Calculated properties

According to DFT (PBEsol), Mg2CoZn3 (space group R-3m) has a unit cell volume (hexagonal axes) of 264.4 Å³ and a number of atoms in the cell of 18.